First-principles data

With r²SCAN with spin–orbit coupling, we obtain for monoclinic Ca3Cd2O5 (C2/m, monoclinic) a valence-band spin splitting of 0.00 meV, an α (VB spin splitting) of 0.00 eV Å, a spin splitting Δ_CB of 0.00 meV and a CB spin-splitting coefficient α of 0.00 eV Å. Calculations on rhombohedral Rh4CuGe2 (R-3m, rhombohedral) with r2SCAN yield a CIELAB lightness L* of 78, a CIELAB a* of -4, a CIELAB b* (+ yellow, − blue) of 8 and a C* (CIELAB color) of 9. Calculations on rhombohedral CaHfN2 (R-3m, rhombohedral) with r2SCAN yield a density-of-states mass of conduction electrons of 0.84 m0, an effective density of states at the conduction band edge at 300 K of 1.9e+19 per cm³, a ΔE to next CB of 4.69 eV, a valence-band hole effective mass of 0.51 m0, a density of states effective mass of holes of 0.87 m0 and an effective density of states in the valence band at 300 K of 2e+19 per cm³. Calculations on rhombohedral Pd12Cu6In (R-3, rhombohedral) with r2SCAN yield a ħω_p of 3.46 eV, an rms Fermi velocity ⟨v_F²⟩^(1/2) of 3.10 ×10⁵ m/s, an interconnect figure of merit ρλ of 18.1 ×10⁻¹⁶ Ω m², a lowest Drude plasma frequency of 3.00 eV, a maximum plasma energy ħω_p of 4.22 eV and a ρλ product along the best axis of 12.8 ×10⁻¹⁶ Ω m². Calculations on tetragonal Sc2ZrRh3 (P4/mmm, tetragonal) with r2SCAN yield an average Bader charge of Sc of 1.58 e, an average Bader charge of Zr of 1.62 e and an average Bader charge of Rh of -1.59 e. With PBEsol, we obtain for Ge2BiSbSe5 (Cm) an atomic volume of 25.8 Å³ per atom. Calculations on orthorhombic Ti4In (Immm, orthorhombic) with r2SCAN yield an atomic volume of 18.1 Å³ per atom. With r2SCAN, we obtain for tetragonal TiNiRh4Zn2 (P4/mmm, tetragonal) a Fermi-level DOS projected onto Ti 3d orbitals (per eV per Ti atom) of 0.25, a Fermi-level DOS projected onto Ni 3d orbitals (per eV per Ni atom) of 0.15, a Fermi-level DOS projected onto Rh 4d orbitals (per eV per Rh atom) of 0.22 and a Fermi-level DOS projected onto Zn 3d orbitals (per eV per Zn atom) of 0.007.